Computed values

According to r2SCAN+rVV10, ZrAsTe (P4/nmm) has a unit cell volume (6 atoms) of 133.7 Å³.

According to r2SCAN+D3(BJ), In5Ga3Se8 (P3m1) has a unit cell volume of 442.5 Å³, a number of formula units Z of 1 and a volume per atom of 27.66 Å³.